r2SCAN+rVV10 predicts that Ba2Se3 (C2/m) has an E_above_hull of 70 meV per atom, an energy of cohesion of 4.39 eV per atom and a volumetric mass density of 5.05 g/cm3.
r2SCAN+rVV10 predicts that AlCr4Te8 (F-43m) has a magnetisation μ0M of 0.37 T and a spin polarization at the Fermi level of 65 %.
HSE predicts that Rb4Zr3Te16 (C2/c) has a calculated minimum direct band gap of 1.53 eV, a calculated E_gap with SO coupling of 1.45 eV and a calculated direct gap Eg,dir with spin-orbit coupling included of 1.45 eV.
r2SCAN+rVV10 gives Na3GaAs2 (Ibam, no. 72) a bulk modulus B of 15.3 GPa.
the learned potential PET-MAD, at its own relaxed structure and not DFT's gives Mg3TeO5 (P-1, no. 2) a volume after relaxation with a machine learning potential of 11.66 Å3/atom, an E_f (MLIP energies, MLIP-relaxed geometries) of -2.281 eV per atom and an energy relative to competing phases from a machine-learning potential at its own optimized geometries of 102 meV per atom.
optB88-vdW predicts that a (110)-oriented surface of Ru4Rh5 (I4/mmm, no. 139) (film 11.3 angstroms in thickness) has an electron work function of 5.30 eV.
r2SCAN+U predicts that CuFe2(AsO4)2(OH)2 (P-1, no. 2) (300 K) has a lattice contribution to the thermal conductivity with 100 nm grains of 3.3 W/m·K and a heat capacity at constant volume (Cv) of 2.57 MJ/(m³ K).
r2SCAN+rVV10 gives CsK2VBr8 (P2/m, no. 10) a spin polarization at the Fermi level of 76 %.
PET-MAD-S 1.6 (machine-learned potential) predicts that PbZn3SSe3 (Pmm2, no. 25) has a volume per atom of 25.2 Å3/atom.
r2SCAN+rVV10 gives tetragonal ZrO2(001) on NiCl2(0001) a work of separation (WoS) of 0.229 J m-2, a minimum distance across the interface d_min of 3.10 Å and an interface dipole barrier of 0.0847 eV.
r2SCAN+rVV10 shifted to the HSE06 gap gives Cu2P8Se3Br2 (Pbcm) a n(0) of 2.60, a high-frequency relative permittivity of 6.73, a refractive index n (λ = 589 nm) of 2.82, a long-wavelength Δn of 0.108, an optical anisotropy Δn (589 nm) of 0.169 and an optical absorption edge at 1 μm⁻¹ (direct transitions only) of 2.48 eV.
r²SCAN gives RbCdTlCl6 (P312, no. 149) (keeping the CsCdTlCl6 lattice) (remark: without LO-TO splitting) a highest phonon wavenumber at q = 0 (without LO–TO splitting) of 239 cm-1.
r2SCAN+rVV10 predicts that La4Sb2PS (P2/m, no. 10) has an ε2 at 3 eV excluding the intraband (Drude) term of 9.1 and an ε2 at 5 eV excluding the intraband (Drude) term of 7.5.
r²SCAN predicts that NbIr3Ga2 (P4/mmm, no. 123) has a wavelength of the dip in reflectivity of 440 nm and a reflectivity at the dip of 45 %.
r²SCAN gives LaNiSn (C2/m, no. 12) an electric field gradient (EFG) Vzz at lanthanum nuclei of 5.07 ×10²¹ V/m², an EFG asymmetry (La) of 0.02, a magnitude of e²qQ/h at the La site of 25.2 MHz, a highest nuclear quadrupole resonance frequency of lanthanum of 5.41 MHz, an electric field gradient (EFG) Vzz at nickel nuclei of 7.04 ×10²¹ V/m² and an EFG asymmetry (Ni) of 0.46.
r²SCAN gives Ti2CrIr2AuAl2 (P-4m2) a site-projected magnetic moment of Ti of -0.28 Bohr magnetons, a site-projected magnetic moment of Cr of 1.61 Bohr magnetons and a site-projected magnetic moment of Au of -0.03 Bohr magnetons.
HSE predicts that NaRu2O4 (Pnma, no. 62) has a maximum magnitude of the atomic-sphere moment μ(Ru) of 0.92 Bohr magnetons and a maximum magnitude of the atomic-sphere moment μ(O) of 0.14 Bohr magnetons.
r²SCAN predicts that LaAc3N4 (Cmmm, no. 65) has an electric field gradient (EFG) Vzz at lanthanum nuclei of 1.60 ×10²¹ V/m², an EFG asymmetry (La) of 0.34, a magnitude of e²qQ/h at the La site of 7.97 MHz and a highest nuclear quadrupole resonance frequency of lanthanum of 1.69 MHz.
r²SCAN predicts that a (11-20)-oriented surface of CrB2 (chromium diboride) (R-3m, no. 166) (film 4.3 angstroms in thickness) has a DOS within ~0.2 eV of EF of 0.506 states/eV per atom.
HSE predicts that BaPbLu4O8 (Amm2, no. 38) (biaxially strained by +1.5% in the (001) plane) has a calculated energy band gap of 4.14 eV.
r2SCAN with spin–orbit coupling gives free holes in Rb2Bi2(SeO3)3F2 (Cm, no. 8) a maximum S²σ/τ at 300 K of 7.4 ×10¹⁰ W/(m K² s), a maximum S²σ/τ at 600 K of 9.5 ×10¹⁰ W/(m K² s) and a maximum S²σ/τ at 900 K of 9.4 ×10¹⁰ W/(m K² s).
r²SCAN predicts that Pb3TiO5 (P21) has an average QTAIM atomic volume of Pb of 25.1 Å^3, an average QTAIM atomic volume of Ti of 8.5 Å^3 and an average QTAIM atomic volume of O of 15.8 Å^3.
r²SCAN gives MnFeZn2 (Cmmm, no. 65) an electric field gradient (EFG) Vzz at zinc nuclei of -3.91 ×10²¹ V/m², an EFG asymmetry (Zn) of 0.04, a magnitude of e²qQ/h at the Zn site of 11.5 MHz and a highest nuclear quadrupole resonance frequency of zinc of 3.46 MHz.
r²SCAN gives a (100)-oriented surface of Ni5Sb2 (C2/m, no. 12) (a half layer of Ni termination above NiSb, NiSb, 2 Ni and 2 Ni) an outward relaxation of surface Ni atoms relative to the slab center of -0.27 Å.
HISS predicts that La2RhGe (Amm2, no. 38) (remark: without LO-TO splitting) has a highest phonon wavenumber at q = 0 (without LO–TO splitting) of 178 cm-1.
r²SCAN gives TiAuGa (P63/mmc) a per-atom electron population of the occupied Ti(3d) states of 2.9, a centroid of the occupied Ti 3d PDOS (EF = 0) of -1.88 eV, a per-atom electron population of the occupied Au(5d) states of 9.5, a centroid of the occupied Au 5d PDOS (EF = 0) of -5.79 eV, a per-atom electron population of the occupied Ga(4s) states of 1.3 and a centroid of the occupied Ga 4s PDOS (EF = 0) of -7.39 eV.
r²SCAN predicts that Si(110) with a HfAl3 overlayer has a specific interfacial energy of 1.00 J m-2.
r²SCAN predicts that Sc4RhPdGa2 (R-3m, no. 166) has an ε2 at 0.5 eV excluding the intraband (Drude) term of 66, an ε2 at 0.75 eV excluding the intraband (Drude) term of 19, an ε2 at 1 eV excluding the intraband (Drude) term of 9.4, an ε2 at 1.25 eV excluding the intraband (Drude) term of 8.2, an ε2 at 1.5 eV excluding the intraband (Drude) term of 8.5 and an ε2 at 2 eV excluding the intraband (Drude) term of 6.7.
r2SCANh gives Ag2VI3O11 (Pbca, no. 61) a calculated energy band gap of 2.00 eV.
r²SCAN gives LiAgHfSe3 (P2_1/m, no. 11) an E_above_hull of 59 meV per atom, an energy of cohesion of 4.19 eV per atom, a volumetric mass density of 6.40 g/cm3 and a formation energy E_f calculated with spin–orbit coupling (SOC) of -1.125 eV per atom.
a calculation of Ce³⁺'s light (r2SCAN+U ΔSCF and a learned potential's force constants) gives LaLuSiO5 (P21/c) a width of each of the two Ce³⁺ emission bands at 300 K of 347 meV.
r²SCAN predicts that BaNi5P2 (Immm, no. 71) has an ε2 at 3 eV excluding the intraband (Drude) term of 8.9 and an ε2 at 5 eV excluding the intraband (Drude) term of 5.0.